DFT results

trigonal intermetallic Y6PdBi2 (#157), neutral V(Y) (11-fold site), supercell size: 27 atoms by HSE06 hybrid DFT → electronic DOS in a window of about ±0.4 eV centered on the Fermi energy 0.859 states/eV per atom
rhombohedral lithium rhenium chloride Li2ReCl6 (#148) by r2SCAN+rVV10 → effective mass of conduction electrons within the a–b plane 6.4 mₑ, conduction-band effective mass along c 10 mₑ
monoclinic cesium yttrium tin sulfide CsYSn4S10 (#8) by r2SCAN+rVV10 → crystallographic density Dx 3.29 g cm⁻³, E_compound − E_competing phases 29 meV atom⁻¹, cohesive energy (E_coh) 4.02 eV per atom
Y2Pd6Si (Fm-3m) by r2SCAN meta-GGA → minimum Pd–Si interatomic distance 2.32 Å, minimum Y–Pd interatomic distance 3.04 Å
Cd2NiTeO6 (P21/c) by r2SCAN+U → principal EFG component Vzz at the Te site 0.94 ×10²¹ V/m², EFG asymmetry parameter η at the Te site 0.62
trigonal intermetallic Li9Al4Sn5(10-11) surface (#164), top layer a half layer of Li, then Sn by r2SCAN meta-GGA → outward shift δz of outer Li atoms with respect to mid-slab 0.79 Å
monoclinic gadolinium osmium chloride Gd4OsCl4 (#15) by r2SCAN+rVV10 → electron band mass 5.00 mₑ
trigonal cesium potassium sodium phosphide CsKNaP (#164) by DFT-LDA → enthalpy of formation -0.42 eV per atom
Ba4SiP4 (P-43n) by r2SCAN+rVV10 → maximum phonon frequency 420 cm⁻¹, zone-center wavenumber νLO of the highest longitudinal mode 420 cm⁻¹, phonon band centre 166 cm⁻¹, Debye temperature from the mean lattice vibrational frequency 318 K, largest gap in the vibrational density of states (VDOS) 82 cm⁻¹, ZPE 30.9 meV atom⁻¹
trigonal BaGaPO (#156) by r2SCAN meta-GGA → average phonon frequency of the Ba atoms 95 cm⁻¹, average phonon frequency of the Ga atoms 176 cm⁻¹, average phonon frequency of the P atoms 253 cm⁻¹, average phonon frequency of the O atoms 367 cm⁻¹
KYCrCl6 (C2/c) by r2SCAN + SOC → μ_orb of Cr (spins ∥ [1 0 −0.36]) -0.030 Bohr magnetons
rhombohedral AgSn2TeS3 (#166) by HSE06 + SOC → intrinsic electrical conductivity in the a direction divided by the relaxation time at room temperature 0.00015 ×10¹⁸ per Ω m s, intrinsic electrical conductivity in the a direction divided by the relaxation time at 600 K 0.058 ×10¹⁸ per Ω m s, intrinsic electrical conductivity in the a direction divided by the relaxation time at 900 K 0.56 ×10¹⁸ per Ω m s, σcc/τ at zero doping and T = 300 K 0.00032 ×10¹⁸ per Ω m s, σcc/τ at zero doping and T = 600 K 0.12 ×10¹⁸ per Ω m s, σcc/τ at zero doping and T = 900 K 0.99 ×10¹⁸ per Ω m s
monoclinic strontium iron oxide SrFe2O4 (#14) by r2SCAN+U → G 32.3 GPa, modulus of elasticity in tension 85.6 GPa, Poisson's ratio 0.33, crystallographic density Dx 4.33 g cm⁻³, bulk modulus 80.5 GPa, universal anisotropy 0.22
hexagonal zirconium tin sulfide Zr5Sn3S (#193) by r2SCAN meta-GGA → theoretical band-gap energy 0.00 eV
TiO2-B, evaluated at temperature T = 300 K by r2SCAN meta-GGA → lattice component of thermal conductivity (κl) 8.3 W/(m·K), phonon thermal conductivity of the isotopically pure crystal 8.3 W/(m·K), phonon thermal conductivity κph in grains of size 100 nm 5.4 W/(m·K), lattice thermal diffusivity 3.2 mm²/s, isochoric heat capacity per unit volume 2.57 MJ/(m³ K), heat-capacity-weighted mean anharmonic linewidth relative to frequency (%) 2.9 [measured: TiO2 (rutile, P42/mnm): thermal conductivity 8.4 W/(m K) (300 K)]
MgGaF5 (C2221) by HSE06 hybrid DFT → theoretical direct band gap 8.44 eV
trigonal strontium manganese titanium oxide Sr3MnTi2O9 (#164) by r2SCAN+U → frequency-pressure slope of the highest phonon mode 6.7 cm-1/GPa, Grüneisen parameter of the highest-frequency mode 1.51, minimum Grüneisen coefficient of vibrational modes with wavenumbers of at least 50 cm-1 0.2, B 188 GPa
rhombohedral As2S2Se (#160) by HSE06+D3(BJ) → theoretical band-gap energy 1.03 eV [measured: As2S2Se (amorphous): optical gap 2.1 eV]
Y4C7 (P21/c) by r2SCAN meta-GGA → bulk modulus B 121 GPa
orthorhombic ordered W0.25Mo0.75 (#65) by r2SCAN meta-GGA → tungsten 5d density of states at the Fermi energy per eV per tungsten atom 0.37, molybdenum 4d density of states at the Fermi energy per eV per molybdenum atom 0.47
orthorhombic sodium neptunium oxide Na3NpO4 (#69) by r2SCAN meta-GGA → E above hull 0.0 meV atom⁻¹, cohesive energy (E_coh) 4.91 eV per atom, crystallographic density Dx 5.82 g cm⁻³, DFT+SOC formation energy -2.559 eV per atom
Sm(HCO2)3 (R3m) by r2SCAN meta-GGA → bulk modulus B 88 GPa
Ca7Hf(BO3)6 (R-3) by the RPA on formation and cohesion (on r2SCAN's orbitals) → atomisation energy per atom within the random phase approximation (RPA) 6.14 eV per atom, RPA-calculated E_form -3.17 eV per atom
YSbO4 (P-1) by r2SCAN, from the elastic constants → polycrystalline longitudinal sound velocity 6.41 km/s, polycrystalline shear wave velocity vs 3.34 km/s, ΘD (elastic) 470 K